First-principles data

r2SCAN meta-GGA gives NiPtGe (F-43m, #216) (at the lattice parameters of PdPtGe) a near-Fermi-level density of states (DOS, window half-width ≈ 0.2 eV) of 0.464 states/eV per atom, a mean magnitude of the group velocity on the Fermi surface of 5.972 10⁵ m/s, a spin polarization around the Fermi energy of 16.06 % and a maximum site-projected spin moment of 0.359 μ_B.
HSE06 hybrid DFT predicts that SnVMoS6 (P3m1, #156) (at a pressure of 4 GPa) has a near-Fermi-level density of states (DOS, window half-width ≈ 0.2 eV) of 0.107 states/eV per atom, a spin polarization around the Fermi energy of 36.11 % and a maximum site-projected spin moment of 1.214 μ_B.
DFT (PBEsol) gives FrNiH (Cmcm) a near-Fermi-level density of states (DOS, window half-width ≈ 0.2 eV) of 0.408 states/eV per atom, an isotropic shear modulus μ (Hill approximation) of 7.52 GPa, a Hill Young's modulus EH of 20.25 GPa, a Voigt-Reuss-Hill Poisson ratio ν_VRH of 0.347, a vL (polycrystal) of 2.163 km s⁻¹ and a transverse sound velocity vt of the polycrystalline aggregate of 1.047 km s⁻¹.
r2SCAN meta-GGA predicts that TiPt7 (I4/mmm, #139) has a near-Fermi-level density of states (DOS, window half-width ≈ 0.2 eV) of 0.887 states/eV per atom.
DFT (PBEsol) gives ZrZnSb2 (Amm2, #38) (at the lattice parameters of ZrAlSb2) a near-Fermi-level density of states (DOS, window half-width ≈ 0.2 eV) of 0.638 states/eV per atom, a Drude ħω_p (rms average over x, y and z) of 4.947 eV and a ρ0λ averaged over transport directions of 12.83 10⁻¹⁶ Ω m².
DFT-LDA predicts that Ti2CoPd2Si4 (P-3m1, #164) (+0.8% axial strain in the [11-20] direction) has a near-Fermi-level density of states (DOS, window half-width ≈ 0.2 eV) of 0.571 states/eV per atom, a strain energy of 0.442 meV per atom and a uniaxial stress σ (positive in tension) of 1.251 GPa.
vdW-DF-cx predicts that Y3O (R-3c, #167) has a near-Fermi-level density of states (DOS, window half-width ≈ 0.2 eV) of 1.044 states/eV per atom.
TM predicts that Ir5Ni3 (I-4m2, #119) ((001) in-plane biaxial strain of -1.6%) has a near-Fermi-level density of states (DOS, window half-width ≈ 0.2 eV) of 1.520 states/eV per atom.
vdW-DF-cx gives KBa2PtO6 (P4/mmm, #123) (remark: doubtful) a near-Fermi-level density of states (DOS, window half-width ≈ 0.2 eV) of 1.030 states/eV per atom.
r2SCAN meta-GGA gives PbGe7 (I-42m) a near-Fermi-level density of states (DOS, window half-width ≈ 0.2 eV) of 0.019 states/eV per atom.
DFT (PBEsol) gives BaCu3O4 (Cmmm, #65) (+3% (010) biaxial strain, out-of-plane dimension fixed) a near-Fermi-level density of states (DOS, window half-width ≈ 0.2 eV) of 0.338 states/eV per atom, a spin polarization around the Fermi energy of 1.76 %, a maximum site-projected spin moment of 0.219 μ_B, a strain energy of 15.47 meV per atom and an average in-plane normal stress (+ tensile, − compressive) of 5.247 GPa.
r2SCAN meta-GGA gives Nb2Co3Al (P4/mmm, #123) ((110) in-plane biaxial strain of +1.5%) a near-Fermi-level density of states (DOS, window half-width ≈ 0.2 eV) of 0.823 states/eV per atom, a strain energy of 4.502 meV per atom and an average in-plane normal stress (+ tensile, − compressive) of 3.890 GPa.